Compound & Symmetry & Method & Remark & net magnetic moment [μB per formula unit] \\
\hline
Co2AgCu4 & C2/m & DFT-PBE & another spin order may be lower & 3.31 \\